Task: estimate the r²SCAN result for CaTa2O6 (calcium metatantalate) (space group No. 62).
Answer: thermal pressure slope ∂Pth/∂T along a at 300 K 2.5 MPa/K, temperature derivative of thermal pressure in the b direction at 300 K 4.1 MPa/K and c-axis thermal pressure coefficient at 300 K 3.3 MPa/K